- SrPtGe2 in Cmcm: r2SCAN meta-GGA energy above hull (E_hull) 0.0 meV/atom, cohesion energy 4.60 eV per atom, density of states at the Fermi energy 0.42 per eV per atom, band value of the electronic specific heat coefficient 4.00 mJ/(mol K²), density ρ 8.18 g cm⁻³, formation energy per atom including spin-orbit coupling -0.782 eV per atom
- Sc10Sn3Bi3 in P-62m: r2SCAN meta-GGA energy above hull (E_hull) 6 meV/atom, cohesion energy 4.28 eV per atom, density of states at the Fermi energy 0.59 per eV per atom, band value of the electronic specific heat coefficient 22.2 mJ/(mol K²), density ρ 6.23 g cm⁻³, formation energy per atom including spin-orbit coupling -0.709 eV per atom
- SrAu6Si in R-3m: r2SCAN meta-GGA energy above hull (E_hull) 57 meV/atom, cohesion energy 3.70 eV per atom, density of states at the Fermi energy 0.38 per eV per atom, band value of the electronic specific heat coefficient 7.20 mJ/(mol K²), density ρ 12.49 g cm⁻³, formation energy per atom including spin-orbit coupling -0.326 eV per atom
- Ag3CuPd3O8 in C2/m: r²SCAN+U energy above hull (E_hull) 45 meV/atom, density of states at the Fermi energy 0.21 per eV per atom, band value of the electronic specific heat coefficient 7.3 mJ/(mol K²), density ρ 6.74 g cm⁻³
- Nb2MoS6 in C2/m: r²SCAN+rVV10 energy above hull (E_hull) 95 meV/atom, cohesion energy 5.28 eV per atom, density of states at the Fermi energy 0.30 per eV per atom, band value of the electronic specific heat coefficient 6.30 mJ/(mol K²), density ρ 4.48 g cm⁻³
- La2Mn2Fe15 in R-3m: r2SCAN meta-GGA energy above hull (E_hull) 112 meV/atom, cohesion energy 4.33 eV per atom, density of states at the Fermi energy 0.70 per eV per atom, band value of the electronic specific heat coefficient 31.3 mJ/(mol K²), density ρ 7.34 g cm⁻³
- Zr6Zn23B in Fm-3m: r2SCAN meta-GGA energy above hull (E_hull) 0.0 meV/atom, cohesion energy 2.82 eV per atom, density of states at the Fermi energy 0.33 per eV per atom, band value of the electronic specific heat coefficient 23.1 mJ/(mol K²), density ρ 7.57 g cm⁻³
- Ba3Cu4Si2 in C2/m: r2SCAN meta-GGA energy above hull (E_hull) 47 meV/atom, cohesion energy 3.68 eV per atom, density of states at the Fermi energy 0.42 per eV per atom, band value of the electronic specific heat coefficient 9.00 mJ/(mol K²), density ρ 5.51 g cm⁻³
- TlMnIn4S8 in R3m: r2SCAN meta-GGA energy above hull (E_hull) 71 meV/atom, cohesion energy 3.47 eV per atom, density of states at the Fermi energy 0.17 per eV per atom, band value of the electronic specific heat coefficient 5.6 mJ/(mol K²), density ρ 4.91 g cm⁻³, formation energy per atom including spin-orbit coupling -0.709 eV per atom
- Sc2Pd2Sn in R-3m: r2SCAN meta-GGA energy above hull (E_hull) 46 meV/atom, cohesion energy 4.76 eV per atom, density of states at the Fermi energy 0.19 per eV per atom, band value of the electronic specific heat coefficient 2.30 mJ/(mol K²), density ρ 7.64 g cm⁻³, formation energy per atom including spin-orbit coupling -0.852 eV per atom
- Zr2IrZn in P21/m: r2SCAN meta-GGA energy above hull (E_hull) 0.0 meV/atom, cohesion energy 5.69 eV per atom, density of states at the Fermi energy 0.44 per eV per atom, band value of the electronic specific heat coefficient 4.12 mJ/(mol K²), density ρ 9.75 g cm⁻³, formation energy per atom including spin-orbit coupling -0.695 eV per atom
- YSc2Zn3 in P4/mmm: r2SCAN meta-GGA energy above hull (E_hull) 10 meV/atom, cohesion energy 3.16 eV per atom, density of states at the Fermi energy 0.84 per eV per atom, band value of the electronic specific heat coefficient 11.88 mJ/(mol K²), density ρ 5.24 g cm⁻³
- Th2OsZn in P21/m: r2SCAN meta-GGA energy above hull (E_hull) 36 meV/atom, cohesion energy 5.71 eV per atom, density of states at the Fermi energy 0.67 per eV per atom, band value of the electronic specific heat coefficient 6.32 mJ/(mol K²), density ρ 12.22 g cm⁻³, formation energy per atom including spin-orbit coupling -0.356 eV per atom
- La6Mg23N in Fm-3m: r2SCAN meta-GGA energy above hull (E_hull) 0.0 meV/atom, cohesion energy 2.48 eV per atom, density of states at the Fermi energy 0.61 per eV per atom, band value of the electronic specific heat coefficient 43.2 mJ/(mol K²), density ρ 3.07 g cm⁻³
- SrAl(PO4)2 in P-3m1: r2SCAN meta-GGA energy above hull (E_hull) 95 meV/atom, cohesion energy 5.63 eV per atom, density of states at the Fermi energy 0.32 per eV per atom, band value of the electronic specific heat coefficient 9.1 mJ/(mol K²), density ρ 3.37 g cm⁻³
- CrNi2 in I4/mmm: r2SCAN meta-GGA energy above hull (E_hull) 10 meV/atom, cohesion energy 4.25 eV per atom, density of states at the Fermi energy 0.74 per eV per atom, band value of the electronic specific heat coefficient 5.25 mJ/(mol K²), density ρ 8.39 g cm⁻³